Calculated properties

Crystal; Symmetry; System; Method; Result; experimental value
LuRh2In; Fm-3m; -; r2SCAN+rVV10; theoretical band-gap energy 0.00 eV; -
Pt2SnSi(100) surface; Pmn21, no. 31; slab thickness = 7.2 Å; DFT-r2SCAN; theoretical band-gap energy 0.00 eV; -
NbBC; Cmcm, no. 63; -; DFT-PBEsol; mean atomic volume 9.3 Å³/atom; -
CuS2; P42/mnm, no. 136; -; DFT-r2SCAN; "density ρ 3.16 g cm⁻³; energy above the lowest-energy combination of other phases 62 meV atom⁻¹; cohesive energy 3.40 eV/atom; N(E_F) 0.14 per eV per atom"; CuS2 (pyrite type, Pa-3): density = 4.24 g/cm³
Pa2Au2In; P4/mbm, no. 127; treated as non-magnetic; DFT-r2SCAN; "density ρ 13.72 g cm⁻³; cohesive energy 4.75 eV/atom; N(E_F) 1.535 per eV per atom"; -
Ba3CaNb2O9; P-3m1, no. 164; -; DFT-r2SCAN; "density ρ 5.87 g cm⁻³; cohesive energy 6.36 eV/atom"; -
K2CuTaSe4; Fddd, no. 70; -; DFT-r2SCAN; "density ρ 4.49 g cm⁻³; energy above the lowest-energy combination of other phases 10 meV atom⁻¹; cohesive energy 4.06 eV/atom"; -
Cr5ReB3; Ima2, no. 46; -; DFT-r2SCAN; "maximum local magnetic moment 0.70 μ_B; net magnetization 0.03 T; Fermi-level spin polarization magnitude 3 %"; -
ZrBr; R-3m; -; r2SCAN+rVV10; sliding energy barrier 1.00 meV Å⁻²; -
NaCu4S4; P-3m1, no. 164; -; r2SCAN+rVV10; "lowest principal plasma energy 0.27 eV; solar absorptance of a flat surface 67 %; −ε′/ε″ (633 nm) 0.00; R at 633 nm 14 %"; -
GaBAsSb; R3m, no. 160; -; MACE-MPA-0 (machine-learned potential); lowest zone-centre optic mode frequency (negative when imaginary) 71.59 cm-1; -
BiNiO3; R3c, no. 161; -; r2SCAN+U; "density ρ 9.04 g cm⁻³; energy above the lowest-energy combination of other phases 74 meV atom⁻¹; N(E_F) 0.21 per eV per atom"; -
MgI2O4F4; C2/m, no. 12; -; DFT-r2SCAN; net spin moment 0.00 μB/atom; -
PdPS; Pbcn, no. 60; -; r2SCAN+rVV10; formation energy per atom -0.51 eV/atom; -
Th(CN2)2; I4/mmm, no. 139; -; r2SCAN+D4; formation energy per atom -0.81 eV/atom; -
TaMoW2; P4/mmm, no. 123; -; DFT-r2SCAN; "density of states within about 0.2 eV of the Fermi energy 0.352 states/eV per atom; isotropic shear modulus μ (Hill approximation) 124.5 GPa; E_VRH 325.0 GPa; elastic modulus C11 437.3 GPa; elastic modulus C12 223.7 GPa; elastic modulus C13 175.8 GPa"; -